Simulation summary

Formula, Symmetry, Case, Functional, Result
monoclinic Fr4Ag3AuS4, C2/m, -, HSE06 hybrid DFT, theoretical bandgap energy 2.6 eV
orthorhombic strontium hexafluorozirconate (SrZrF6), Cmme, -, r2SCAN meta-GGA, Vzz(Sr) 5.06 ×10²¹ V/m²; Sr quadrupolar asymmetry parameter ηQ 0.33; absolute value of eQV_zz/h at the strontium nucleus 37.3 MHz; highest nuclear quadrupole resonance frequency of strontium 6.17 MHz; Vzz(Zr) 8.67 ×10²¹ V/m²; Zr quadrupolar asymmetry parameter ηQ 0.05
cubic Ba2CoTeO6, Fm-3m, at 300 K, r2SCAN+U, phonon thermal conductivity 5.9 W/(m K); lattice thermal conductivity κ_pure of isotopically pure material 6.0 W/(m K); κ_lat (grain size 100 nm) 4.3 W/(m K); lattice thermal diffusivity (D_lat) 2.4 mm²/s; CV per unit volume 2.50 MJ/(m³ K); specific-heat-weighted anharmonic phonon linewidth in percent of frequency 1.7
tetragonal Nb3Cd, P4/nmm, -, r2SCAN meta-GGA, mean atomic volume 19 Å³/atom